Computed values

At the r²SCAN level, Pt5Ni2Si2Ge2 (space group P3m1) shows an electronic density of states near the Fermi level (within about 0.4 eV) of 0.354 states/eV per atom. At the r²SCAN level, Sc2Mo2C3 (space group C2/m) shows an electronic density of states near the Fermi level (within about 0.2 eV) of 0.346 states/eV per atom.